formula  symmetry  method  perceptual lightness L*  redness (a*)  CIELAB yellow-blue coordinate b*  C*
IrNb3S8  C2/m, No. 12  r2SCAN+rVV10  64  -3  7  7
D022 VPd3  I4/mmm, No. 139  r2SCAN  82  1  -3  3
Zr8C3As2N3  P-3m1, No. 164  r2SCAN  76  5  13  14
BaRuSn3  I4mm, No. 107  r2SCAN  74  0.00  5  5
BaNiAs2  Fmm2, No. 42  r2SCAN  68  4  1  4
Mg8RhGa2  C2/m  r2SCAN  86  0.00  -1  1
CaPtCd2  Pnma, No. 62  r2SCAN  80  4  10  10
VGe  P213, No. 198  r2SCAN  76  -2  1  2